| Formula | Space group | Case | Method | Remark | Result |
|---|---|---|---|---|---|
| double perovskite barium yttrium tantalate | Fm-3m | Mg-on-Y substitution, in the growth that favours it most | r2SCAN with HSE06 band edges | The perfect crystal gains by a distortion that a defect or a carrier set off in another calculation, so it is probably unstable at 0 K, and these numbers are for the undistorted form | formation energy with Fermi level in mid gap -0.48 eV |
| Ca3PtAl3Si2 | P-62m | - | DFT-r2SCAN | - | volume 19.9 Å³ per atom |
| tetragonal Ag3Au4Sn | I4/mmm | - | DFT-r2SCAN | - | formation energy -0.04 eV per atom |
| amorphous In–Al–W–O (25.8 at.% In, 5.9 at.% Al, 5.2 at.% W and 63.1 at.% O) | - | - | r2SCAN with HSE06's shift | a learned potential made the glass | calculated Tauc gap 3.21 eV; refractive index at 633 nm 2.048 |
| triclinic BaCuO8S2 | P-1 | - | r2SCAN shifted to the HSE06 gap | - | refractive index at long wavelengths 1.67; electronic permittivity 2.79; refractive index at 589 nm 1.69; birefringence at long wavelengths 0.073; birefringence at 589 nm 0.083; Abbe number 57 |
| β-trisilicon tetranitride | P6_3/m | Ce-on-Si substitution | DFT-HSE06 | - | emission width at 300 K (hole capture at charge -1) 0.65 eV |
| tungstenite (tungsten(IV) sulfide) | P6_3/mmc | complex of a W-site vacancy and a Re-on-W substitution | DFT-HSE06 | Re_W–v_W(-3) may not be converged | net spin moment (charge -3) 0 μB |
| amorphous Al3NO3 | - | F-on-O substitution, mean over sites | DFT-HSE06 | this method failed its lab check in oxides; a learned potential made the glass; often metastable | transition level above valence band (+1/0) 4.34 eV; transition level below conduction band (+1/0) 0.23 eV |
| tetragonal ordered Zr4Zn0.5Cd0.5Ga | P422 | - | PET-OMAD-S (machine-learned potential) | - | volume 20.1 Å³ per atom |
| PbInS2Cl | P21/m | - | r2SCAN+rVV10 | - | electron effective mass 0.45 electron masses |
| Ti5WZn4 | P4/mmm | - | DFT-r2SCAN | - | magnetic moment 0.00 μB per atom |
| tetragonal zinc carbodiimide | I-42d | start: r²SCAN | G0W0@r2SCAN | - | least direct gap by G0W0 from r2SCAN 6.00 eV; excess of the least direct gap over the band gap by G0W0 from r2SCAN 0.38 eV |